Calculated properties

Y3Ni19B10 in C2/m by r2SCAN → E above hull 13 meV/atom, cohesive energy 5.51 eV atom⁻¹, DOS at EF 0.51 per eV per atom, unenhanced Sommerfeld coefficient γ 38.7 mJ/(mol K²), density 7.63 g/cm³
MnRuIrGa in F-43m by r2SCAN → E above hull 0.0 meV/atom, cohesive energy 5.32 eV atom⁻¹, DOS at EF 0.51 per eV per atom, unenhanced Sommerfeld coefficient γ 4.80 mJ/(mol K²), density 12.82 g/cm³, ΔEf with SOC -0.444 eV atom⁻¹
monoclinic Al₄Ti₂Hf₃ in C2/m, #12 by r2SCAN → E above hull 114 meV/atom, cohesive energy 5.10 eV atom⁻¹, DOS at EF 0.61 per eV per atom, unenhanced Sommerfeld coefficient γ 12.87 mJ/(mol K²), density 7.50 g/cm³, ΔEf with SOC -0.347 eV atom⁻¹
orthorhombic AuY₂Ge in Amm2, #38 by r2SCAN → E above hull 0.0 meV/atom, cohesive energy 4.88 eV atom⁻¹, DOS at EF 0.31 per eV per atom, unenhanced Sommerfeld coefficient γ 2.88 mJ/(mol K²), density 7.82 g/cm³, ΔEf with SOC -1.010 eV atom⁻¹
rhombohedral PaCe₃Rb₄S₈ in R3̄m, #166 by r²SCAN+rVV10 → E above hull 23 meV/atom, cohesive energy 5.00 eV atom⁻¹, DOS at EF 0.50 per eV per atom, unenhanced Sommerfeld coefficient γ 18.7 mJ/(mol K²), density 4.44 g/cm³, ΔEf with SOC -2.019 eV atom⁻¹
La2Ru3 in Fdd2 by r2SCAN → E above hull 27 meV/atom, cohesive energy 5.52 eV atom⁻¹, DOS at EF 0.44 per eV per atom, unenhanced Sommerfeld coefficient γ 5.20 mJ/(mol K²), density 8.65 g/cm³
Ni4Al3Ge in R3 by r2SCAN → E above hull 29 meV/atom, cohesive energy 4.70 eV atom⁻¹, DOS at EF 0.24 per eV per atom, unenhanced Sommerfeld coefficient γ 4.56 mJ/(mol K²), density 6.69 g/cm³
orthorhombic Nb₃Ti₇ in Immm, #71 by r2SCAN → E above hull 67 meV/atom, cohesive energy 5.14 eV atom⁻¹, DOS at EF 1.21 per eV per atom, unenhanced Sommerfeld coefficient γ 28.6 mJ/(mol K²), density 5.85 g/cm³
tetragonal Ga₄Co₅Cr in P4/mmm, #123 by r2SCAN → E above hull 30 meV/atom, cohesive energy 3.97 eV atom⁻¹, DOS at EF 0.38 per eV per atom, unenhanced Sommerfeld coefficient γ 8.9 mJ/(mol K²), density 8.96 g/cm³
Y3Fe7Al2 in R-3m by r2SCAN → E above hull 39 meV/atom, cohesive energy 4.48 eV atom⁻¹, DOS at EF 0.64 per eV per atom, unenhanced Sommerfeld coefficient γ 18.0 mJ/(mol K²), density 6.06 g/cm³
tetragonal CoLaGeN in P4/nmm, #129 by r2SCAN → E above hull 0.0 meV/atom, cohesive energy 5.19 eV atom⁻¹, DOS at EF 0.42 per eV per atom, unenhanced Sommerfeld coefficient γ 3.96 mJ/(mol K²), density 7.45 g/cm³
Ba2Pd6SiB in R-3m by r2SCAN → E above hull 50 meV/atom, cohesive energy 4.54 eV atom⁻¹, DOS at EF 0.54 per eV per atom, unenhanced Sommerfeld coefficient γ 12.7 mJ/(mol K²), density 8.28 g/cm³
orthorhombic CoYbCsS₃ in Cmcm, #63 by r²SCAN+rVV10 → E above hull 0.0 meV/atom, cohesive energy 4.36 eV atom⁻¹, DOS at EF 0.51 per eV per atom, unenhanced Sommerfeld coefficient γ 7.20 mJ/(mol K²), density 4.96 g/cm³, ΔEf with SOC -1.503 eV atom⁻¹
triclinic SnCoLa₃ in P1̄, #2 by r2SCAN → E above hull 67 meV/atom, cohesive energy 4.38 eV atom⁻¹, DOS at EF 0.81 per eV per atom, unenhanced Sommerfeld coefficient γ 9.50 mJ/(mol K²), density 6.82 g/cm³, ΔEf with SOC -0.423 eV atom⁻¹
Ba3In3Al in C2/m by r2SCAN → E above hull 28 meV/atom, cohesive energy 2.92 eV atom⁻¹, DOS at EF 0.51 per eV per atom, unenhanced Sommerfeld coefficient γ 8.47 mJ/(mol K²), density 5.05 g/cm³
tetragonal Sc₅Si₂As in I4/mcm, #140 by r2SCAN → E above hull 67 meV/atom, cohesive energy 4.93 eV atom⁻¹, DOS at EF 0.76 per eV per atom, unenhanced Sommerfeld coefficient γ 14.40 mJ/(mol K²), density 3.78 g/cm³
CrHfN2 in R-3m by r2SCAN → E above hull 65 meV/atom, cohesive energy 6.18 eV atom⁻¹, DOS at EF 0.22 per eV per atom, unenhanced Sommerfeld coefficient γ 2.04 mJ/(mol K²), density 10.52 g/cm³, ΔEf with SOC -1.324 eV atom⁻¹
hexagonal Ag₂FeZr₆ in P6̄2m, #189 by r2SCAN → E above hull 101 meV/atom, cohesive energy 4.95 eV atom⁻¹, DOS at EF 0.96 per eV per atom, unenhanced Sommerfeld coefficient γ 20.34 mJ/(mol K²), density 7.41 g/cm³
Co5RhIr6 in Immm by r2SCAN → E above hull 70 meV/atom, cohesive energy 5.92 eV atom⁻¹, DOS at EF 0.84 per eV per atom, unenhanced Sommerfeld coefficient γ 23.6 mJ/(mol K²), density 16.61 g/cm³, ΔEf with SOC 0.052 eV atom⁻¹
monoclinic Bi₂PdRhSr in P2₁/m, #11 by r²SCAN+rVV10 → E above hull 18 meV/atom, cohesive energy 4.02 eV atom⁻¹, DOS at EF 0.57 per eV per atom, unenhanced Sommerfeld coefficient γ 6.75 mJ/(mol K²), density 9.73 g/cm³, ΔEf with SOC -0.519 eV atom⁻¹
trigonal Mn₂NiTe₆ in P3̄1m, #162 by r²SCAN+rVV10 → E above hull 36 meV/atom, cohesive energy 3.30 eV atom⁻¹, DOS at EF 0.39 per eV per atom, unenhanced Sommerfeld coefficient γ 8.28 mJ/(mol K²), density 6.81 g/cm³, ΔEf with SOC -0.321 eV atom⁻¹
orthorhombic AlInAuCa in Cmc2₁, #36 by r2SCAN → E above hull 44 meV/atom, cohesive energy 3.49 eV atom⁻¹, DOS at EF 0.28 per eV per atom, unenhanced Sommerfeld coefficient γ 2.60 mJ/(mol K²), density 7.25 g/cm³, ΔEf with SOC -0.638 eV atom⁻¹
orthorhombic In₅CuPtLa in Imm2, #44 by r2SCAN → E above hull 61 meV/atom, cohesive energy 3.66 eV atom⁻¹, DOS at EF 0.33 per eV per atom, unenhanced Sommerfeld coefficient γ 6.24 mJ/(mol K²), density 8.90 g/cm³, ΔEf with SOC -0.473 eV atom⁻¹
KInGe in P4/nmm by r2SCAN → E above hull 16 meV/atom, cohesive energy 2.62 eV atom⁻¹, DOS at EF 0.19 per eV per atom, unenhanced Sommerfeld coefficient γ 1.38 mJ/(mol K²), density 4.29 g/cm³
BaGa3Sn in I4mm by r2SCAN → E above hull 18 meV/atom, cohesive energy 3.23 eV atom⁻¹, DOS at EF 0.23 per eV per atom, unenhanced Sommerfeld coefficient γ 2.70 mJ/(mol K²), density 6.19 g/cm³, ΔEf with SOC -0.469 eV atom⁻¹
cubic Co₄MnNb in F4̄3m, #216 by r2SCAN → E above hull 21 meV/atom, cohesive energy 4.89 eV atom⁻¹, DOS at EF 0.86 per eV per atom, unenhanced Sommerfeld coefficient γ 12.12 mJ/(mol K²), density 8.57 g/cm³
cubic GaPtNb₆ in Pm3̄, #200 by r2SCAN → E above hull 33 meV/atom, cohesive energy 6.24 eV atom⁻¹, DOS at EF 1.32 per eV per atom, unenhanced Sommerfeld coefficient γ 24.88 mJ/(mol K²), density 9.90 g/cm³, ΔEf with SOC -0.361 eV atom⁻¹
orthorhombic Zr₆NiN₄ in Cmcm, #63 by r2SCAN → E above hull 0.0 meV/atom, cohesive energy 6.81 eV atom⁻¹, DOS at EF 0.45 per eV per atom, unenhanced Sommerfeld coefficient γ 11.7 mJ/(mol K²), density 7.17 g/cm³
trigonal Al₂Ga₂ScLa in P3̄m1, #164 by r2SCAN → E above hull 65 meV/atom, cohesive energy 4.08 eV atom⁻¹, DOS at EF 0.54 per eV per atom, unenhanced Sommerfeld coefficient γ 7.62 mJ/(mol K²), density 5.06 g/cm³
tetragonal Sn₂MgCa in P4/mmm, #123 by r2SCAN → E above hull 84 meV/atom, cohesive energy 3.00 eV atom⁻¹, DOS at EF 0.39 per eV per atom, unenhanced Sommerfeld coefficient γ 3.64 mJ/(mol K²), density 4.95 g/cm³, ΔEf with SOC -0.417 eV atom⁻¹
BaIrBi2 in Cmcm by r²SCAN+rVV10 → E above hull 93 meV/atom, cohesive energy 4.25 eV atom⁻¹, DOS at EF 0.46 per eV per atom, unenhanced Sommerfeld coefficient γ 4.40 mJ/(mol K²), density 10.45 g/cm³, ΔEf with SOC -0.476 eV atom⁻¹
tetragonal AgSrSi₃ in I4mm, #107 by r2SCAN → E above hull 137 meV/atom, cohesive energy 3.92 eV atom⁻¹, DOS at EF 0.23 per eV per atom, unenhanced Sommerfeld coefficient γ 2.65 mJ/(mol K²), density 4.70 g/cm³